Computed values

Task: estimate the DFT (r2SCAN) result for In$_6$Ni$_4$Y (I$\bar{4}$2m, #121).
Answer: worst-axis resistivity scaling figure of merit ρ$_0$ × λ 39.2 ×10⁻¹⁶ Ω m²

Q: What does DFT (r2SCAN) give for La2Mn3Cu9P7 (P-6)?
A: The worst-axis resistivity scaling figure of merit ρ$_0$ × λ is 222 ×10⁻¹⁶ Ω m² and the spin polarization of the current is -4 %.

Task: estimate the DFT (r2SCAN) result for AuInLaMg$_2$ (I4mm, #107).
Answer: worst-axis resistivity scaling figure of merit ρ$_0$ × λ 17.7 ×10⁻¹⁶ Ω m²

Q: What does DFT (r2SCAN) give for Co$_2$FeTa$_2$Ti$_5$ (P4/mbm, #127)?
A: The worst-axis resistivity scaling figure of merit ρ$_0$ × λ is 28.5 ×10⁻¹⁶ Ω m² and the spin polarization of the current is -10 %.

Q: What does DFT (r2SCAN) give for scandium monosulphide (P6$_3$/mmc, #194)?
A: The worst-axis resistivity scaling figure of merit ρ$_0$ × λ is 46.4 ×10⁻¹⁶ Ω m².

Q: What does DFT (r2SCAN) give for AgCu5S4 (Pmmn)?
A: The worst-axis resistivity scaling figure of merit ρ$_0$ × λ is 105 ×10⁻¹⁶ Ω m².

Task: estimate the DFT (r2SCAN) result for Hf4NiGe (I422).
Answer: worst-axis resistivity scaling figure of merit ρ$_0$ × λ 16.1 ×10⁻¹⁶ Ω m²

Task: estimate the DFT (r2SCAN) result for C$_4$La$_3$Mg (C2/m, #12).
Answer: worst-axis resistivity scaling figure of merit ρ$_0$ × λ 23.1 ×10⁻¹⁶ Ω m²

Q: What does DFT (r2SCAN) give for IrMnNi$_2$ (P4/mmm, #123)?
A: The worst-axis resistivity scaling figure of merit ρ$_0$ × λ is 8.01 ×10⁻¹⁶ Ω m² and the spin polarization of the current is 27 %.

Q: What does DFT (r2SCAN) give for CaLa8Co2 (C2/m)?
A: The worst-axis resistivity scaling figure of merit ρ$_0$ × λ is 34.5 ×10⁻¹⁶ Ω m².

Task: estimate the DFT (r2SCAN) result for CaPd2Al2 (P4/nmm).
Answer: worst-axis resistivity scaling figure of merit ρ$_0$ × λ 19.0 ×10⁻¹⁶ Ω m²

Q: What does DFT (r2SCAN) give for Ir$_2$SnZr (P6$_3$/mmc, #194)?
A: The worst-axis resistivity scaling figure of merit ρ$_0$ × λ is 18.7 ×10⁻¹⁶ Ω m².